When Ag4Au2Pd4Po4Te7 in C2/m, monoclinic is calculated with r2SCAN+rVV10, the ħω_p (minimum over directions) is 3.19 eV, the largest principal plasma frequency is 3.53 eV, the intraband plasma frequency for a-axis polarisation is 3.31 eV, the ω_p,b is 3.44 eV, the plasma frequency along the c axis is 3.46 eV and the square root of the Fermi-surface average of v_F² is 4.49 10⁵ m/s.